DFT results

We ran r2SCAN+rVV10 on TaBSe (R-3m, no. 166) and found that its Ta 5d PDOS at E_F (states/eV/Ta atom) is 0.32, its B 2p PDOS at E_F (states/eV/B atom) is 0.044 and its Se 4p PDOS at E_F (states/eV/Se atom) is 0.10.
When Mg4Pt2GaSi (P-6m2) is calculated with DFT-r2SCAN, the Pt 5d PDOS at E_F (states/eV/Pt atom) is 0.11, the Ga 4s PDOS at E_F (states/eV/Ga atom) is 0.041, the Ga 4p PDOS at E_F (states/eV/Ga atom) is 0.30 and the Si 3p PDOS at E_F (states/eV/Si atom) is 0.28.
We ran DFT-r2SCAN on Mn2As (Pnma, no. 62) and found that its Mn 3d PDOS at E_F (states/eV/Mn atom) is 0.36, its As 4s PDOS at E_F (states/eV/As atom) is 0.005 and its As 4p PDOS at E_F (states/eV/As atom) is 0.049.
We ran DFT-r2SCAN on Pd2Pt6Zn (P42/mnm, no. 136) and found that its Pd 4d PDOS at E_F (states/eV/Pd atom) is 0.94, its Pt 5d PDOS at E_F (states/eV/Pt atom) is 0.95 and its Zn 3d PDOS at E_F (states/eV/Zn atom) is 0.007.
When Cu2Se3 (Fdd2, no. 43) is calculated with DFT-r2SCAN, the Cu 3d PDOS at E_F (states/eV/Cu atom) is 0.22 and the Se 4p PDOS at E_F (states/eV/Se atom) is 0.38.
When Cu5Al (Amm2, no. 38) is calculated with DFT-r2SCAN, the Cu 3d PDOS at E_F (states/eV/Cu atom) is 0.086 and the Al 3p PDOS at E_F (states/eV/Al atom) is 0.35.
We ran DFT-r2SCAN on Sr5Ga9 (R-3m) and found that its Sr 4d PDOS at E_F (states/eV/Sr atom) is 0.29, its Ga 4s PDOS at E_F (states/eV/Ga atom) is 0.037 and its Ga 4p PDOS at E_F (states/eV/Ga atom) is 0.26.
When Sr3Ga3Al (C2/m, no. 12) is calculated with DFT-r2SCAN, the Sr 4d PDOS at E_F (states/eV/Sr atom) is 0.40, the Ga 4s PDOS at E_F (states/eV/Ga atom) is 0.020, the Ga 4p PDOS at E_F (states/eV/Ga atom) is 0.58 and the Al 3p PDOS at E_F (states/eV/Al atom) is 0.22.
We ran DFT-r2SCAN on CoAu6Zn12 (R-3m, no. 166) and found that its Co 3d PDOS at E_F (states/eV/Co atom) is 0.86, its Au 5d PDOS at E_F (states/eV/Au atom) is 0.046 and its Zn 3d PDOS at E_F (states/eV/Zn atom) is 0.004.
We ran DFT-r2SCAN on Ti5AlSb2 (I4/mcm, no. 140) and found that its Ti 3d PDOS at E_F (states/eV/Ti atom) is 0.98, its Al 3p PDOS at E_F (states/eV/Al atom) is 0.11, its Sb 5s PDOS at E_F (states/eV/Sb atom) is 0.005 and its Sb 5p PDOS at E_F (states/eV/Sb atom) is 0.053.
We ran DFT-r2SCAN on Y2RhPt3Ge4 (P-4m2, no. 115) and found that its Y 4d PDOS at E_F (states/eV/Y atom) is 0.74, its Rh 4d PDOS at E_F (states/eV/Rh atom) is 0.66, its Pt 5d PDOS at E_F (states/eV/Pt atom) is 0.28, its Ge 4s PDOS at E_F (states/eV/Ge atom) is 0.067 and its Ge 4p PDOS at E_F (states/eV/Ge atom) is 0.33.
When Er4Pt9Al24 (P-1, no. 2) is calculated with DFT-r2SCAN, the Er 5d PDOS at E_F (states/eV/Er atom) is 0.39, the Pt 5d PDOS at E_F (states/eV/Pt atom) is 0.089 and the Al 3p PDOS at E_F (states/eV/Al atom) is 0.14.
When CrMnRhGa (F-43m, no. 216) is calculated with DFT-r2SCAN, the Cr 3d PDOS at E_F (states/eV/Cr atom) is 0.62, the Mn 3d PDOS at E_F (states/eV/Mn atom) is 0.18, the Rh 4d PDOS at E_F (states/eV/Rh atom) is 0.26, the Ga 4s PDOS at E_F (states/eV/Ga atom) is 0.028 and the Ga 4p PDOS at E_F (states/eV/Ga atom) is 0.25.
We ran DFT-r2SCAN on TiV2B (Cmcm) and found that its Ti 3d PDOS at E_F (states/eV/Ti atom) is 0.89, its V 3d PDOS at E_F (states/eV/V atom) is 0.99 and its B 2p PDOS at E_F (states/eV/B atom) is 0.18.
We ran DFT-r2SCAN on ScTi4Fe5 (P4/mmm, no. 123) and found that its Sc 3d PDOS at E_F (states/eV/Sc atom) is 0.13, its Ti 3d PDOS at E_F (states/eV/Ti atom) is 0.097 and its Fe 3d PDOS at E_F (states/eV/Fe atom) is 0.15.
When AgZr3S6 (R-3, no. 148) is calculated with DFT-r2SCAN, the Ag 4d PDOS at E_F (states/eV/Ag atom) is 0.048, the Zr 4d PDOS at E_F (states/eV/Zr atom) is 0.76 and the S 3p PDOS at E_F (states/eV/S atom) is 0.10.